r2SCAN+rVV10 run on GaMo3Te3 (P-3) finished: volume = 24 Å³/atom